First-principles data

Ga2InTe3 in C2/m, No. 12 was studied in DFT-HSE06, where its computed single-layer band gap equals 2.01 eV.
Within DFT-HSE06, Cd2IBr3 in C2/m, No. 12 is found to have a computed single-layer band gap of 3.85 eV.
Within DFT-HSE06, Ga2S3 in R-3m, No. 166 is found to have a computed single-layer band gap of 1.32 eV.
Within DFT-HSE06, C5H6O6U in P2_1/c, No. 14 is found to have a computed single-layer band gap of 4.86 eV.
C14H16N2O8Zn in P-1 was studied in DFT-HSE06, where its computed single-layer band gap equals 2.89 eV.
Within DFT-HSE06, SnCd3Cl8 in R-3m, No. 166 is found to have a computed single-layer band gap of 3.75 eV.
C11H11NO5Zn in P21 was studied in DFT-HSE06, where its computed single-layer band gap equals 5.29 eV.
Within r2SCAN+rVV10, TmOI in P4/nmm, No. 129 (remark: 4f levels left out) is found to have a computed single-layer band gap of 3.82 eV and a computed minimum direct band gap of the monolayer of 4.37 eV.
SnMnCl4 in Pmn2_1, No. 31 was studied in DFT-HSE06, where its computed single-layer band gap equals 4.77 eV.
HgCa2Br6 in C2/m, No. 12 was studied in DFT-HSE06, where its computed single-layer band gap equals 3.52 eV.
Cu2PdF8 in C2/m was studied in DFT-HSE06, where its computed single-layer band gap equals 3.42 eV.
Within DFT-HSE06, PuIBrF in R3m is found to have a computed single-layer band gap of 2.65 eV.
Within DFT-HSE06, UAs2O6 in C2/m, No. 12 is found to have a computed single-layer band gap of 3.73 eV.
NbS2 in P-6m2, No. 187 was studied in r2SCAN+rVV10, where its computed single-layer band gap equals 0.28 eV and its computed minimum direct band gap of the monolayer equals 0.38 eV.
ScPSe4 in C2/m, No. 12 was studied in DFT-HSE06, where its computed single-layer band gap equals 1.73 eV.